DFT results

We ran DFT (PBEsol) on SiZr$_{2}$TiO$_{8}$ (space group C2/m, No. 12) and found that its volume of the unit cell (24 atoms) is 260.6 Å³.
We ran DFT (PBEsol) on Ta2W2Ru (space group Fmmm) and found that its unit cell volume (20 atoms) is 319.4 Å³ and its volume per atom is 15.97 Å³.
We ran SevenNet-0 (machine-learned potential) on Ca2GeO4 (space group P21/c) and found that its unit cell volume (28 atoms) is 380.5 Å³ and its volume per atom is 13.59 Å³.
We ran DFT (PBEsol) on Mo3Co3Sn2Si2 (space group Pm) and found that its unit cell volume is 150.0 Å³ and its number of formula units Z is 1.
When Ti$_{2}$TcMn (space group Fm$\bar{3}$m, No. 225) is calculated with DFT (PBEsol), the volume of the unit cell (Z = 4) is 218.1 Å³ and the volume per atom is 13.63 Å³.
When Mo$_{2}$RhAl$_{9}$ (space group P312, No. 149) is calculated with r²SCAN+SOC, the unit cell volume is 178.8 Å³, the number of formula units Z is 1 and the volume per atom is 14.90 Å³.
When Sr2PbO4 (space group Pbam) is calculated with DFT (r2SCAN), the cell volume V (Z = 2) is 219.5 Å³ and the volume per atom is 15.68 Å³.
When HoICl$_{2}$ (space group C2/m, No. 12) is calculated with r²SCAN+rVV10, the volume of the conventional unit cell (Z = 4) is 539.2 Å³ and the volume per atom is 33.70 Å³.